In4P3As [I-42m] by LDA -> cell volume V 404.2 Å³, number of formula units Z 2
Mg4SiGeO8 [F-43m] by LDA -> cell volume V 533.1 Å³, number of formula units Z 4, volume per atom 9.520 Å³
PdRh2Si2 [P4/mbm] by r2SCAN -> cell volume V 133.5 Å³, number of atoms in the cell 10
PbSi5C3Ge3 [P3m1] by PET-OMAD-S (machine-learned potential) -> cell volume V 199.2 Å³, number of formula units Z 1, volume per atom 16.60 Å³
orthorhombic I by LDA -> cell volume V 296.6 Å³, number of atoms in the cell 8
Ga2ZnRh2La3 [Ima2] by PBEsol -> cell volume V 710.5 Å³, number of formula units Z 4, volume per atom 22.20 Å³
BaAl2HfO6 [R-3] by mBEEF -> cell volume V (hexagonal axes, 30 atoms) 426.7 Å³
SnSr [Cmcm] by r2SCAN -> cell volume V (Z = 4) 279.0 Å³
Cu3K2Br5 [C2/m] by SevenNet-l3i5+D3(BJ) (machine-learned potential) -> cell volume V 488.8 Å³, number of atoms in the cell 20
Ni6Ge2P [P-62m] by r2SCAN -> cell volume V (Z = 1) 103.1 Å³, volume per atom 11.46 Å³
GaIn24Sc7S48 [R3] by r2SCANh -> cell volume V (hexagonal axes, 240 atoms) 5230 Å³, volume per atom 21.79 Å³
GaInSe2 [P4/mmm] by PET-OMAD-S (machine-learned potential) -> cell volume V 89.88 Å³, number of atoms in the cell 4